DFT-r2SCAN gives Cu3Si [P6_3/mmc] a conventional cell volume of 93.12 Å³ and a number of formula units Z of 2.